DFT results

Q: What does r2SCAN+rVV10 give for strontium selenide (100)/silica(110) [I4̄2d], coincidence cell 2?
A: The shortest distance across is 2.22 Å.

Task: estimate the DFT-PBEsol result for diindium monoxide in P6₃mc (same cell size and shape as Sc₂O).
Answer: lowest optical phonon at the zone centre (negative if imaginary) 55.49 cm⁻¹